Formula, Symmetry, Case, Method, Remark, Result
ZnGa2Se4, P-42m, Se on Zn's site, r2SCAN with HSE06 band edges, -, (2+/+) charge transition level above the VBM 0.37 eV; (2+/+) charge transition level below the CBM 1.80 eV; (+/0) charge transition level above the VBM 0.73 eV; (+/0) charge transition level below the CBM 1.44 eV; (0/−) charge transition level above the VBM 1.70 eV; (0/−) charge transition level below the CBM 0.47 eV
monoclinic strontium cobalt scandium nitride Sr2Co2ScN3, "C2/m, no. 12", -, r²SCAN, -, calculated energy gap 0.20 eV
rhombohedral IrF3(0001)/cubic BAs(110), -, -, r2SCAN+rVV10, -, shortest interatomic distance across the interface 1.31 angstrom; interfacial dipole 1.64 eV
trigonal yttrium chromium tungsten oxide YCrWO6, "P-31c, no. 163", -, r2SCAN+U, -, calculated smallest direct gap 2.69 eV; calculated band gap including spin-orbit coupling 2.50 eV
hexagonal calcium aluminum phosphide CaAl2P2, "P63/mmc, no. 194", 300 K, r²SCAN, -, κ_L along a in a single 100 nm grain 12 W/m·K; grain-interior phonon thermal conductivity parallel to b at 100 nm grain size 12 W/m·K; intragrain lattice thermal conductivity along c for a grain size of 100 nm 7.3 W/m·K
triclinic sodium iron titanium telluride NaFeTiTe3, "P-1, no. 2", -, r²SCAN, -, formation energy relative to the convex hull 14 meV atom⁻¹; energy of cohesion 3.58 eV/atom; density 5.34 g/cc; formation enthalpy with spin-orbit coupling -0.698 eV/atom
KLaTe2, R-3m, "Te vacancy, in the growth that favours it most", r2SCAN+rVV10 with HSE06 band edges, further charges may be stable, formation energy in the +2 charge state with the Fermi level at the valence band maximum -1.92 eV; formation energy in the +1 charge state with the Fermi level at the valence band maximum -0.60 eV
monoclinic C2H5NaO6P2Zn, "P21/c, no. 14", "substitutional S impurity at the O site, Wyckoff 4e, x = 0.43, y = 0.08, z = 0.14, equilibrated with the competing phases the compound would decompose into", r2SCAN+rVV10 with HSE06 band edges, -, formation energy ΔE_f with the Fermi level at the center of the bandgap 0.94 eV